Computed values

Formula; Symmetry; Theory; Remark; Result
AgNbNi4; F-43m; HSEsol; -; "unit cell volume 288.6 Å³; number of formula units Z 4; volume per atom 12.02 Å³"
PbS2Ti; R-3m; DFT-r2SCAN; -; "unit cell volume (hexagonal axes) 270.5 Å³; number of formula units Z 3; volume per atom 22.54 Å³"
SrMg30CrO32; P4/mmm; r2SCAN+U; -; unit cell volume (Z = 1) 616.3 Å³
B2C2Sr; I4/mcm; PBEsol+D3(BJ); -; unit cell volume (20 atoms) 227.4 Å³
CaCu4In2Sn; R-3m; DFT-PBEsol; -; "unit cell volume (hexagonal axes) 453.9 Å³; number of atoms in the cell 24"
wurtzite MnO; -; DFT-r2SCAN; -; "unit cell volume (4 atoms) 51.40 Å³; volume per atom 12.85 Å³"
NiAuAl2; P3m1; HSE12+SOC; -; "unit cell volume 59.17 Å³; number of formula units Z 1"
CuHfTa; P4/mmm; DFT-HSE06; -; unit cell volume (6 atoms) 105.6 Å³
AgI-IV; -; r2SCAN+D4; -; "unit cell volume 127.1 Å³; number of formula units Z 2"
CoCu3Ni2Ru; Imm2; PET-OMat-S (machine-learned potential); -; unit cell volume (14 atoms) 164.6 Å³
hexagonal perovskite Cl3CsMg; -; r2SCAN+U; -; unit cell volume (Z = 2) 285.5 Å³
MgSb4Si2Zn; I-4; DFT-PBEsol; -; "unit cell volume 457.8 Å³; number of formula units Z 2"
PbS2Sb; P63/mmc; PET-OMAD-S (machine-learned potential); -; unit cell volume (Z = 2) 209.7 Å³
Al2NP; P-6m2; PET-MAD-S 1.6+D3(BJ) (machine-learned potential); doubtful: it relaxed to a cell whose proportions differ from the given one's by over 8%; "unit cell volume 83.79 Å³; number of formula units Z 1"
HgIn2Te4; I-42m; vdW-DF-cx; -; "unit cell volume 482.4 Å³; number of formula units Z 2"
3C-GaP; -; optB88-vdW; -; "unit cell volume 170.2 Å³; number of atoms in the cell 8; volume per atom 21.28 Å³"
Ba2Co12Si7; P-6; DFT-r2SCAN; -; unit cell volume (21 atoms) 283.1 Å³
Co6Fe3GeSi2; P-3m1; MACE-MPA-0 (machine-learned potential); -; unit cell volume (12 atoms) 135.7 Å³
zincblende InN; -; DFT-PBE; -; "unit cell volume 128.1 Å³; number of atoms in the cell 8; volume per atom 16.01 Å³"
BiGa; P4/nmm; DFT-PBE; -; unit cell volume (4 atoms) 109.5 Å³
AgCs3O; P63/mmc; DFT-r2SCAN; -; "unit cell volume (Z = 2) 406.0 Å³; volume per atom 40.60 Å³"
As2Co3Zr; C2/m; DFT-r2SCAN; -; "unit cell volume (Z = 6) 489.2 Å³; volume per atom 13.59 Å³"
F8OW2; P2/c; r2SCAN+U+rVV10; -; "unit cell volume (Z = 4) 599.3 Å³; volume per atom 13.62 Å³"
CrIr3Mn3V; P-6m2; HISS; doubtful: a missing or small moment may come from starting with too little spin, or none; unit cell volume (Z = 1) 99.23 Å³